Computed values

1. tetragonal Ir₂SrGe₂ (I4/mmm): HSE06 with spin–orbit coupling undoped electrical conductivity over relaxation time along the a axis at 300 K 290 ×10¹⁸ per Ω m s, undoped electrical conductivity over relaxation time along the a axis at 600 K 290 ×10¹⁸ per Ω m s, undoped electrical conductivity over relaxation time along the a axis at 900 K 290 ×10¹⁸ per Ω m s, relaxation-time-normalized electrical conductivity of the undoped crystal parallel to the c axis at 300 K 560 ×10¹⁸ per Ω m s, relaxation-time-normalized electrical conductivity of the undoped crystal parallel to the c axis at 600 K 560 ×10¹⁸ per Ω m s, relaxation-time-normalized electrical conductivity of the undoped crystal parallel to the c axis at 900 K 560 ×10¹⁸ per Ω m s
2. InAlSb2 (P-4m2): r²SCAN with spin–orbit coupling (remark: The undoped crystal's own electrons and holes change the coefficient by 10 μV/K or more up to 10¹⁸ per cm³ at 900 K, and the second set's often at heavier doping and lower temperature too. Those values hang on the gap, and on giving electrons and holes the same relaxation time. r2SCAN usually makes a gap too narrow. HSE06 gives these bands a gap of 1.02 eV) ratio of electrical conductivity to relaxation time at 600 K without doping 0.0014 ×10¹⁸ per Ω m s, ratio of electrical conductivity to relaxation time at 900 K without doping 0.041 ×10¹⁸ per Ω m s
3. rhombohedral HoTlSe₂ (R3̄m): r²SCAN with spin–orbit coupling ratio of electrical conductivity to relaxation time at 900 K without doping 0.0024 ×10¹⁸ per Ω m s
4. CdI2-type tin(IV) selenide: HSE06 with spin–orbit coupling ratio of electrical conductivity to relaxation time at 600 K without doping 0.00019 ×10¹⁸ per Ω m s, ratio of electrical conductivity to relaxation time at 900 K without doping 0.016 ×10¹⁸ per Ω m s
5. tetragonal GaInAg₂Te₄ (I4̄): r²SCAN with spin–orbit coupling (remark: The undoped crystal's own electrons and holes change the coefficient by 10 μV/K or more up to 10¹⁸ per cm³ at 600 K and up to 10¹⁹ at 900 K, and the second set's often at heavier doping and lower temperature too. Those values hang on the gap, and on giving electrons and holes the same relaxation time. r2SCAN usually makes a gap too narrow. HSE06 gives these bands a gap of 0.93 eV) ratio of electrical conductivity to relaxation time at 300 K without doping 3.1e-05 ×10¹⁸ per Ω m s, ratio of electrical conductivity to relaxation time at 600 K without doping 0.015 ×10¹⁸ per Ω m s, ratio of electrical conductivity to relaxation time at 900 K without doping 0.15 ×10¹⁸ per Ω m s
6. triclinic TeSe (P1): HSE06 with spin–orbit coupling σ/τ (undoped, best-conducting axis, 600 K) 0.0018 ×10¹⁸ per Ω m s, σ/τ (undoped, best-conducting axis, 900 K) 0.067 ×10¹⁸ per Ω m s, σ2/τ (undoped, 600 K) 0.00097 ×10¹⁸ per Ω m s, σ2/τ (undoped, 900 K) 0.034 ×10¹⁸ per Ω m s, electrical conductivity divided by relaxation time (undoped, third-best conducting axis, 600 K) 0.00079 ×10¹⁸ per Ω m s, electrical conductivity divided by relaxation time (undoped, third-best conducting axis, 900 K) 0.027 ×10¹⁸ per Ω m s
7. tetragonal Au₂Ba₅O₈ (I4/mmm): r²SCAN with spin–orbit coupling undoped electrical conductivity over relaxation time along the a axis at 900 K 0.00031 ×10¹⁸ per Ω m s, relaxation-time-normalized electrical conductivity of the undoped crystal parallel to the c axis at 900 K 0.00012 ×10¹⁸ per Ω m s
8. FeOCl-type titanium nitride bromide: HSE06 with spin–orbit coupling undoped electrical conductivity over relaxation time along the a axis at 900 K 0.00073 ×10¹⁸ per Ω m s, intrinsic b-axis conductivity normalised by the relaxation time τ at 900 K 0.00056 ×10¹⁸ per Ω m s
9. hexagonal GeNb₃S₆ (P6₃/mcm): HSE06 with spin–orbit coupling undoped electrical conductivity over relaxation time along the a axis at 300 K 200 ×10¹⁸ per Ω m s, undoped electrical conductivity over relaxation time along the a axis at 600 K 190 ×10¹⁸ per Ω m s, undoped electrical conductivity over relaxation time along the a axis at 900 K 190 ×10¹⁸ per Ω m s, relaxation-time-normalized electrical conductivity of the undoped crystal parallel to the c axis at 300 K 8.7 ×10¹⁸ per Ω m s, relaxation-time-normalized electrical conductivity of the undoped crystal parallel to the c axis at 600 K 8.9 ×10¹⁸ per Ω m s, relaxation-time-normalized electrical conductivity of the undoped crystal parallel to the c axis at 900 K 9.4 ×10¹⁸ per Ω m s
10. rhombohedral indium monosulfide (R3̄m): HSE06 with spin–orbit coupling undoped electrical conductivity over relaxation time along the a axis at 900 K 0.00016 ×10¹⁸ per Ω m s, relaxation-time-normalized electrical conductivity of the undoped crystal parallel to the c axis at 900 K 0.00031 ×10¹⁸ per Ω m s
11. OsPS (P21/c): HSE06 with spin–orbit coupling σ/τ (undoped, best-conducting axis, 900 K) 0.0012 ×10¹⁸ per Ω m s, σ2/τ (undoped, 900 K) 0.00081 ×10¹⁸ per Ω m s, electrical conductivity divided by relaxation time (undoped, third-best conducting axis, 900 K) 0.00043 ×10¹⁸ per Ω m s
12. triclinic Au₂PdF₆ (P1̄): r²SCAN with spin–orbit coupling (remark: The undoped crystal's own electrons and holes change the coefficient by 10 μV/K or more up to 10²⁰ per cm³ at 600 K and up to 10²¹ at 900 K, and the second set's often at heavier doping and lower temperature too. Those values, of which some even have their sign reversed, hang on the gap, and on giving electrons and holes the same relaxation time. r2SCAN usually makes a gap too narrow. HSE06 gives these bands a gap of 1.90 eV; The holes are so heavy that they may hop rather than move in bands, which the calculation assumes) ratio of electrical conductivity to relaxation time at 300 K without doping 0.00034 ×10¹⁸ per Ω m s, ratio of electrical conductivity to relaxation time at 600 K without doping 0.13 ×10¹⁸ per Ω m s, ratio of electrical conductivity to relaxation time at 900 K without doping 1.0 ×10¹⁸ per Ω m s
13. HgZnSe2 (Pmn21): r²SCAN with spin–orbit coupling (remark: The undoped crystal's own electrons and holes change the coefficient by 10 μV/K or more up to 10¹⁸ per cm³ at 600 K and up to 10¹⁹ at 900 K, and the second set's often at heavier doping and lower temperature too. Those values, of which some even have their sign reversed, hang on the gap, and on giving electrons and holes the same relaxation time. r2SCAN usually makes a gap too narrow. HSE06 gives these bands a gap of 0.81 eV) relaxation-time-normalized electrical conductivity of the undoped crystal parallel to the c axis at 300 K 0.0016 ×10¹⁸ per Ω m s, relaxation-time-normalized electrical conductivity of the undoped crystal parallel to the c axis at 600 K 0.10 ×10¹⁸ per Ω m s, relaxation-time-normalized electrical conductivity of the undoped crystal parallel to the c axis at 900 K 0.51 ×10¹⁸ per Ω m s
14. triclinic ZrSr₄N₄ (P1̄): r²SCAN with spin–orbit coupling (remark: The undoped crystal's own electrons and holes change the coefficient by 10 μV/K or more up to 10¹⁸ per cm³ at 900 K, and the second set's often at heavier doping and lower temperature too. Those values hang on the gap, and on giving electrons and holes the same relaxation time. r2SCAN usually makes a gap too narrow. HSE06 gives these bands a gap of 1.76 eV) ratio of electrical conductivity to relaxation time at 900 K without doping 0.0036 ×10¹⁸ per Ω m s
15. monoclinic Ni₄Ti₂HfAs₄ (Pm): r²SCAN with spin–orbit coupling (remark: The undoped crystal's own electrons and holes change the coefficient by 10 μV/K or more up to 10²⁰ per cm³ at 300 K, up to 10²¹ at 600 K and up to 10²¹ at 900 K, and the second set's often at heavier doping and lower temperature too. Those values, of which some even have their sign reversed, hang on the overlap, and on giving electrons and holes the same relaxation time. r2SCAN can close a real gap. HSE06 gives these bands no gap) ratio of electrical conductivity to relaxation time at 300 K without doping 18 ×10¹⁸ per Ω m s, ratio of electrical conductivity to relaxation time at 600 K without doping 22 ×10¹⁸ per Ω m s, ratio of electrical conductivity to relaxation time at 900 K without doping 26 ×10¹⁸ per Ω m s
16. BaGa2Te4 (Cccm): r²SCAN with spin–orbit coupling (remark: The undoped crystal's own electrons and holes change the coefficient by 10 μV/K or more up to 10¹⁸ per cm³ at 600 K and up to 10¹⁹ at 900 K, and the second set's often at heavier doping and lower temperature too. Those values, of which some even have their sign reversed, hang on the gap, and on giving electrons and holes the same relaxation time. r2SCAN usually makes a gap too narrow. HSE06 gives these bands a gap of 0.95 eV) relaxation-time-normalized electrical conductivity of the undoped crystal parallel to the c axis at 300 K 1e-05 ×10¹⁸ per Ω m s, relaxation-time-normalized electrical conductivity of the undoped crystal parallel to the c axis at 600 K 0.011 ×10¹⁸ per Ω m s, relaxation-time-normalized electrical conductivity of the undoped crystal parallel to the c axis at 900 K 0.15 ×10¹⁸ per Ω m s
17. orthorhombic YPS (Pnma): HSE06 with spin–orbit coupling undoped electrical conductivity over relaxation time along the a axis at 600 K 0.0063 ×10¹⁸ per Ω m s, undoped electrical conductivity over relaxation time along the a axis at 900 K 0.19 ×10¹⁸ per Ω m s, intrinsic b-axis conductivity normalised by the relaxation time τ at 600 K 0.0018 ×10¹⁸ per Ω m s, intrinsic b-axis conductivity normalised by the relaxation time τ at 900 K 0.053 ×10¹⁸ per Ω m s, relaxation-time-normalized electrical conductivity of the undoped crystal parallel to the c axis at 600 K 0.00038 ×10¹⁸ per Ω m s, relaxation-time-normalized electrical conductivity of the undoped crystal parallel to the c axis at 900 K 0.011 ×10¹⁸ per Ω m s
18. trigonal SnAs₄Se₇ (P3̄m1): r²SCAN with spin–orbit coupling (remark: The undoped crystal's own electrons and holes change the coefficient by 10 μV/K or more up to 10¹⁸ per cm³ at 300 K, up to 10¹⁹ at 600 K and up to 10²⁰ at 900 K, and the second set's often at heavier doping and lower temperature too. Those values, of which some even have their sign reversed, hang on the gap, and on giving electrons and holes the same relaxation time. r2SCAN usually makes a gap too narrow. HSE06 gives these bands a gap of 0.42 eV) ratio of electrical conductivity to relaxation time at 300 K without doping 0.0091 ×10¹⁸ per Ω m s, ratio of electrical conductivity to relaxation time at 600 K without doping 0.34 ×10¹⁸ per Ω m s, ratio of electrical conductivity to relaxation time at 900 K without doping 1.3 ×10¹⁸ per Ω m s
19. ThRu4P12 (Im-3): HSE06 with spin–orbit coupling ratio of electrical conductivity to relaxation time at 300 K without doping 0.0029 ×10¹⁸ per Ω m s, ratio of electrical conductivity to relaxation time at 600 K without doping 0.29 ×10¹⁸ per Ω m s, ratio of electrical conductivity to relaxation time at 900 K without doping 1.5 ×10¹⁸ per Ω m s
20. MgCd4Se5 (I-4): r²SCAN with spin–orbit coupling undoped electrical conductivity over relaxation time along the a axis at 900 K 0.0011 ×10¹⁸ per Ω m s, relaxation-time-normalized electrical conductivity of the undoped crystal parallel to the c axis at 900 K 0.0011 ×10¹⁸ per Ω m s
21. orthorhombic CuYSrTe₃ (Cmcm): r²SCAN with spin–orbit coupling (remark: The undoped crystal's own electrons and holes change the coefficient by 10 μV/K or more up to 10¹⁹ per cm³ at 900 K, and the second set's often at heavier doping and lower temperature too. Those values hang on the gap, and on giving electrons and holes the same relaxation time. r2SCAN usually makes a gap too narrow. HSE06 gives these bands a gap of 0.97 eV) undoped electrical conductivity over relaxation time along the a axis at 600 K 0.0087 ×10¹⁸ per Ω m s, undoped electrical conductivity over relaxation time along the a axis at 900 K 0.14 ×10¹⁸ per Ω m s, intrinsic b-axis conductivity normalised by the relaxation time τ at 600 K 0.0033 ×10¹⁸ per Ω m s, intrinsic b-axis conductivity normalised by the relaxation time τ at 900 K 0.054 ×10¹⁸ per Ω m s, relaxation-time-normalized electrical conductivity of the undoped crystal parallel to the c axis at 600 K 0.0048 ×10¹⁸ per Ω m s, relaxation-time-normalized electrical conductivity of the undoped crystal parallel to the c axis at 900 K 0.073 ×10¹⁸ per Ω m s
22. orthorhombic Rh₂NbYSb₂ (Pmn2₁): r²SCAN with spin–orbit coupling (remark: The undoped crystal's own electrons and holes change the coefficient by 10 μV/K or more up to 10¹⁸ per cm³ at 600 K and up to 10¹⁹ at 900 K, and the second set's often at heavier doping and lower temperature too. Those values hang on the gap, and on giving electrons and holes the same relaxation time. HSE06 gives these bands a gap of 1.07 eV) undoped electrical conductivity over relaxation time along the a axis at 600 K 0.0074 ×10¹⁸ per Ω m s, undoped electrical conductivity over relaxation time along the a axis at 900 K 0.14 ×10¹⁸ per Ω m s, intrinsic b-axis conductivity normalised by the relaxation time τ at 600 K 0.0011 ×10¹⁸ per Ω m s, intrinsic b-axis conductivity normalised by the relaxation time τ at 900 K 0.023 ×10¹⁸ per Ω m s, relaxation-time-normalized electrical conductivity of the undoped crystal parallel to the c axis at 600 K 0.0070 ×10¹⁸ per Ω m s, relaxation-time-normalized electrical conductivity of the undoped crystal parallel to the c axis at 900 K 0.13 ×10¹⁸ per Ω m s
23. tetragonal SnMgAg₂Te₄ (I4̄): r²SCAN with spin–orbit coupling (remark: The undoped crystal's own electrons and holes change the coefficient by 10 μV/K or more up to 10¹⁸ per cm³ at 600 K and up to 10¹⁹ at 900 K, and the second set's often at heavier doping and lower temperature too. Those values, of which some even have their sign reversed, hang on the gap, and on giving electrons and holes the same relaxation time. r2SCAN usually makes a gap too narrow. HSE06 gives these bands a gap of 0.89 eV) undoped electrical conductivity over relaxation time along the a axis at 300 K 5.1e-05 ×10¹⁸ per Ω m s, undoped electrical conductivity over relaxation time along the a axis at 600 K 0.024 ×10¹⁸ per Ω m s, undoped electrical conductivity over relaxation time along the a axis at 900 K 0.26 ×10¹⁸ per Ω m s, relaxation-time-normalized electrical conductivity of the undoped crystal parallel to the c axis at 300 K 5.4e-05 ×10¹⁸ per Ω m s, relaxation-time-normalized electrical conductivity of the undoped crystal parallel to the c axis at 600 K 0.022 ×10¹⁸ per Ω m s, relaxation-time-normalized electrical conductivity of the undoped crystal parallel to the c axis at 900 K 0.22 ×10¹⁸ per Ω m s
24. verbeekite (palladium diselenide): r²SCAN with spin–orbit coupling (remark: The undoped crystal's own electrons and holes change the coefficient by 10 μV/K or more up to 10¹⁹ per cm³ at 300 K, up to 10²⁰ at 600 K and up to 10²¹ at 900 K, and the second set's often at heavier doping and lower temperature too. Those values, of which some even have their sign reversed, hang on the gap, and on giving electrons and holes the same relaxation time. r2SCAN usually makes a gap too narrow. HSE06 gives these bands a gap of 0.71 eV) σ/τ (undoped, best-conducting axis, 300 K) 0.85 ×10¹⁸ per Ω m s, σ/τ (undoped, best-conducting axis, 600 K) 9.4 ×10¹⁸ per Ω m s, σ/τ (undoped, best-conducting axis, 900 K) 25 ×10¹⁸ per Ω m s, σ2/τ (undoped, 300 K) 0.42 ×10¹⁸ per Ω m s, σ2/τ (undoped, 600 K) 4.9 ×10¹⁸ per Ω m s, σ2/τ (undoped, 900 K) 14 ×10¹⁸ per Ω m s
25. tetragonal Ca₄SbAsO (I4mm): r²SCAN with spin–orbit coupling undoped electrical conductivity over relaxation time along the a axis at 900 K 0.0012 ×10¹⁸ per Ω m s, relaxation-time-normalized electrical conductivity of the undoped crystal parallel to the c axis at 900 K 0.00027 ×10¹⁸ per Ω m s
26. Ba2Ca2P2O (I4/mmm): r²SCAN with spin–orbit coupling (remark: The undoped crystal's own electrons and holes change the coefficient by 10 μV/K or more up to 10¹⁸ per cm³ at 900 K, and the second set's often at heavier doping and lower temperature too. Those values hang on the gap, and on giving electrons and holes the same relaxation time. r2SCAN usually makes a gap too narrow. HSE06 gives these bands a gap of 1.09 eV) undoped electrical conductivity over relaxation time along the a axis at 600 K 0.0033 ×10¹⁸ per Ω m s, undoped electrical conductivity over relaxation time along the a axis at 900 K 0.072 ×10¹⁸ per Ω m s, relaxation-time-normalized electrical conductivity of the undoped crystal parallel to the c axis at 600 K 0.00053 ×10¹⁸ per Ω m s, relaxation-time-normalized electrical conductivity of the undoped crystal parallel to the c axis at 900 K 0.011 ×10¹⁸ per Ω m s
27. orthorhombic AuAsS (Pca2₁): r²SCAN with spin–orbit coupling (remark: The undoped crystal's own electrons and holes change the coefficient by 10 μV/K or more up to 10¹⁸ per cm³ at 600 K and up to 10¹⁹ at 900 K, and the second set's often at heavier doping and lower temperature too. Those values hang on the gap, and on giving electrons and holes the same relaxation time. r2SCAN usually makes a gap too narrow. HSE06 gives these bands a gap of 0.84 eV) ratio of electrical conductivity to relaxation time at 300 K without doping 0.00012 ×10¹⁸ per Ω m s, ratio of electrical conductivity to relaxation time at 600 K without doping 0.052 ×10¹⁸ per Ω m s, ratio of electrical conductivity to relaxation time at 900 K without doping 0.50 ×10¹⁸ per Ω m s
28. rhombohedral IrInSe₃ (R3̄): r²SCAN with spin–orbit coupling (remark: The undoped crystal's own electrons and holes change the coefficient by 10 μV/K or more up to 10¹⁸ per cm³ at 300 K, up to 10²⁰ at 600 K and up to 10²⁰ at 900 K, and the second set's often at heavier doping and lower temperature too. Those values, of which some even have their sign reversed, hang on the gap, and on giving electrons and holes the same relaxation time. r2SCAN usually makes a gap too narrow. HSE06 gives these bands a gap of 0.73 eV) undoped electrical conductivity over relaxation time along the a axis at 300 K 0.012 ×10¹⁸ per Ω m s, undoped electrical conductivity over relaxation time along the a axis at 600 K 0.48 ×10¹⁸ per Ω m s, undoped electrical conductivity over relaxation time along the a axis at 900 K 1.5 ×10¹⁸ per Ω m s, relaxation-time-normalized electrical conductivity of the undoped crystal parallel to the c axis at 300 K 0.010 ×10¹⁸ per Ω m s, relaxation-time-normalized electrical conductivity of the undoped crystal parallel to the c axis at 600 K 0.47 ×10¹⁸ per Ω m s, relaxation-time-normalized electrical conductivity of the undoped crystal parallel to the c axis at 900 K 1.9 ×10¹⁸ per Ω m s
29. antifluorite magnesium stannide (Fm3̄m): HSE06 with spin–orbit coupling ratio of electrical conductivity to relaxation time at 300 K without doping 1.1 ×10¹⁸ per Ω m s, ratio of electrical conductivity to relaxation time at 600 K without doping 3.9 ×10¹⁸ per Ω m s, ratio of electrical conductivity to relaxation time at 900 K without doping 8.5 ×10¹⁸ per Ω m s
30. trigonal ordered CdSe₀.₅S₀.₅ (P3m1): r²SCAN with spin–orbit coupling undoped electrical conductivity over relaxation time along the a axis at 600 K 4.8e-05 ×10¹⁸ per Ω m s, undoped electrical conductivity over relaxation time along the a axis at 900 K 0.0039 ×10¹⁸ per Ω m s, relaxation-time-normalized electrical conductivity of the undoped crystal parallel to the c axis at 600 K 4.5e-05 ×10¹⁸ per Ω m s, relaxation-time-normalized electrical conductivity of the undoped crystal parallel to the c axis at 900 K 0.0037 ×10¹⁸ per Ω m s
31. SrMgGe (Pnma): HSE06 with spin–orbit coupling ratio of electrical conductivity to relaxation time at 300 K without doping 0.0018 ×10¹⁸ per Ω m s, ratio of electrical conductivity to relaxation time at 600 K without doping 0.15 ×10¹⁸ per Ω m s, ratio of electrical conductivity to relaxation time at 900 K without doping 0.94 ×10¹⁸ per Ω m s
32. tetragonal Bi₂Ca₂Ba₂Se (I4/mmm): r²SCAN with spin–orbit coupling (remark: The undoped crystal's own electrons and holes change the coefficient by 10 μV/K or more up to 10¹⁸ per cm³ at 600 K and up to 10¹⁹ at 900 K, and the second set's often at heavier doping and lower temperature too. Those values hang on the gap, and on giving electrons and holes the same relaxation time. r2SCAN usually makes a gap too narrow. HSE06 gives these bands a gap of 0.45 eV) ratio of electrical conductivity to relaxation time at 300 K without doping 0.0024 ×10¹⁸ per Ω m s, ratio of electrical conductivity to relaxation time at 600 K without doping 0.16 ×10¹⁸ per Ω m s, ratio of electrical conductivity to relaxation time at 900 K without doping 0.77 ×10¹⁸ per Ω m s